Ba12P6N (R-3) | r²SCAN+rVV10 | density ρ 4.29 g/cm³